DFT results

r2SCAN+rVV10 with HSE06 band edges run on P4/nmm LaOBr(001) on P21/m TiS3(001), fit 2 finished: valence offset (film less substrate) = -1.78 eV, conduction offset (film less substrate) = 2.15 eV